CuMn5Te8 (F-43m) was studied in r2SCAN+rVV10, where its field gradient Vzz (Cu) equals 0.00 ×10²¹ V/m².
Within r2SCAN+U, NpSnCl6 (R-3) is found to have a field gradient Vzz (Sn) of -0.35 ×10²¹ V/m², a field gradient's asymmetry (Sn) of 0.00, a field gradient Vzz (Cl) of 8.34 ×10²¹ V/m², a field gradient's asymmetry (Cl) of 0.41, a quadrupole coupling size (Cl) of 16.5 MHz and a highest NQR line (Cl) of 8.47 MHz.
SrAu2InAl (I-4m2) was studied in DFT (r2SCAN), where its field gradient Vzz (Sr) equals 4.38 ×10²¹ V/m², its field gradient's asymmetry (Sr) equals 0.00, its quadrupole coupling size (Sr) equals 32.3 MHz, its highest NQR line (Sr) equals 5.39 MHz, its field gradient Vzz (In) equals -2.63 ×10²¹ V/m² and its field gradient's asymmetry (In) equals 0.00.
PbZnCoF6 (P-31c) was studied in r2SCAN+U, where its field gradient Vzz (Pb) equals -5.54 ×10²¹ V/m², its field gradient's asymmetry (Pb) equals 0.00, its field gradient Vzz (Zn) equals 1.14 ×10²¹ V/m², its field gradient's asymmetry (Zn) equals 0.00, its quadrupole coupling size (Zn) equals 3.35 MHz and its highest NQR line (Zn) equals 1.01 MHz.
Ca3Ni4Ge4 (I-43m) was studied in DFT (r2SCAN), where its field gradient Vzz (Ca) equals -5.47 ×10²¹ V/m², its field gradient's asymmetry (Ca) equals 0.00, its quadrupole coupling size (Ca) equals 5.39 MHz, its highest NQR line (Ca) equals 1.16 MHz, its field gradient Vzz (Ni) equals -0.40 ×10²¹ V/m² and its field gradient's asymmetry (Ni) equals 0.00.
KAgCd2Br6 (C2/c) was studied in r2SCAN+rVV10, where its field gradient Vzz (K) equals -1.29 ×10²¹ V/m², its field gradient's asymmetry (K) equals 0.32, its quadrupole coupling size (K) equals 1.88 MHz, its highest NQR line (K) equals 0.957 MHz, its field gradient Vzz (Ag) equals -9.53 ×10²¹ V/m² and its field gradient's asymmetry (Ag) equals 0.20.
BaCuCo2Cl8 (P-1) was studied in r2SCAN+U+rVV10, where its field gradient Vzz (Ba) equals 5.12 ×10²¹ V/m², its field gradient's asymmetry (Ba) equals 0.83, its quadrupole coupling size (Ba) equals 29.2 MHz, its highest NQR line (Ba) equals 16.2 MHz, its field gradient Vzz (Cu) equals -16.1 ×10²¹ V/m² and its field gradient's asymmetry (Cu) equals 0.05.
Ag3OF (P21/c) was studied in DFT (r2SCAN), where its field gradient Vzz (O) equals -4.43 ×10²¹ V/m², its field gradient's asymmetry (O) equals 0.34, its quadrupole coupling size (O) equals 2.74 MHz, its highest NQR line (O) equals 0.804 MHz, its field gradient Vzz (F) equals -4.06 ×10²¹ V/m² and its field gradient's asymmetry (F) equals 0.88.
CsAgBi2O4 (C2/m) was studied in r2SCAN+rVV10, where its field gradient Vzz (Bi) equals -64.5 ×10²¹ V/m², its field gradient's asymmetry (Bi) equals 0.30, its quadrupole coupling size (Bi) equals 658 MHz and its highest NQR line (Bi) equals 109 MHz.
Ba2SiSe4 (Ama2) was studied in r2SCAN+rVV10, where its field gradient Vzz (Si) equals 0.60 ×10²¹ V/m² and its field gradient's asymmetry (Si) equals 0.83.
Mg2NbPt3 (P4/mmm) was studied in DFT (r2SCAN), where its field gradient Vzz (Mg) equals -0.33 ×10²¹ V/m², its field gradient's asymmetry (Mg) equals 0.00, its quadrupole coupling size (Mg) equals 1.61 MHz and its highest NQR line (Mg) equals 0.483 MHz.
Within DFT (r2SCAN), Au2Zn8Sn (C2/m) is found to have a field gradient Vzz (Sn) of 14.8 ×10²¹ V/m² and a field gradient's asymmetry (Sn) of 0.08.
SrMgAgZn2 (Imm2) was studied in DFT (r2SCAN), where its field gradient Vzz (Sr) equals 2.81 ×10²¹ V/m², its field gradient's asymmetry (Sr) equals 0.04, its quadrupole coupling size (Sr) equals 20.7 MHz, its highest NQR line (Sr) equals 3.46 MHz, its field gradient Vzz (Mg) equals -0.44 ×10²¹ V/m² and its field gradient's asymmetry (Mg) equals 0.35.
Within r2SCAN+rVV10, PbGaBrCl4 (C2/m) is found to have a field gradient Vzz (Br) of -18.3 ×10²¹ V/m², a field gradient's asymmetry (Br) of 0.40, a quadrupole coupling size (Br) of 137 MHz and a highest NQR line (Br) of 70.1 MHz.
Na2Ba6Ru2V2O17 (P63/mmc) was studied in DFT (r2SCAN), where its field gradient Vzz (Na) equals -0.62 ×10²¹ V/m², its field gradient's asymmetry (Na) equals 0.01, its quadrupole coupling size (Na) equals 1.55 MHz, its highest NQR line (Na) equals 0.774 MHz, its field gradient Vzz (Ru) equals -1.39 ×10²¹ V/m² and its field gradient's asymmetry (Ru) equals 0.04.
Within r2SCAN+rVV10, FrKPo2 (P-6m2) is found to have a field gradient Vzz (Fr) of -4.72 ×10²¹ V/m², a field gradient's asymmetry (Fr) of 0.00, a field gradient Vzz (K) of 0.22 ×10²¹ V/m², a field gradient's asymmetry (K) of 0.00, a quadrupole coupling size (K) of 0.317 MHz and a highest NQR line (K) of 0.158 MHz.